Simulation summary

When K3Na2SnP3 (Cmce) is calculated with DFT-HSE06, the computed smallest direct band-gap energy E<sub>g</sub>,dir is 1.84 eV, the computed band gap including spin-orbit coupling is 1.83 eV and the computed E<sub>g</sub>^dir (with SOC) is 1.84 eV.